Computed values

C₆H₁₃N₃O₉S₂ (P1̄) by hybrid DFT (HSE06) -> computed minimum direct energy gap 4.51 eV, computed Eg^SOC 4.51 eV
C12H15BrN2O2 (P21/m) by r2SCAN+rVV10 -> computed minimum direct energy gap 3.28 eV
Gd3SbO3 (C2/m) by hybrid DFT (HSE06) -> computed minimum direct energy gap 1.13 eV, computed Eg^SOC 1.12 eV
Cs2LiCeAt6 (Fm-3m) by r2SCAN+rVV10 -> computed minimum direct energy gap 1.10 eV, computed Eg^SOC 1.05 eV
Sr₃Eu₃Mg₂Si₄O₁₆ (P2/c) by hybrid DFT (HSE06) -> computed minimum direct energy gap 2.99 eV
MoTeO₆ (R3̄) by hybrid DFT (HSE06) -> computed minimum direct energy gap 3.38 eV, computed Eg^SOC 2.87 eV, computed minimum vertical band gap in the presence of SOC 3.38 eV
GaSnNO₄ (P2₁) by r2SCAN+rVV10 -> computed minimum direct energy gap 1.95 eV
Ga₂HfCl₄F₂ (C2/m) by hybrid DFT (HSE06) -> computed minimum direct energy gap 4.44 eV, computed Eg^SOC 4.25 eV, computed minimum vertical band gap in the presence of SOC 4.43 eV